La₃Ag₂Al (P3̄m1, #164) | r²SCAN | free-carrier plasma frequency 2.49 eV | RMS Fermi velocity 2.76 ×10⁵ m/s | resistivity–mean free path product (ρλ) 25.2 ×10⁻¹⁶ Ω m² | min. plasma freq. 2.37 eV | maximum plasma frequency 2.54 eV | product of bulk resistivity and mean free path (ρ_0λ) along the optimal axis 24.4 ×10⁻¹⁶ Ω m²